First-principles data

triclinic PdPtNi2Si4 (space group P1) / MACE-MPA-0 (machine-learned potential) / unit-cell volume: 108.3 Å³ / number of atoms in the cell: 8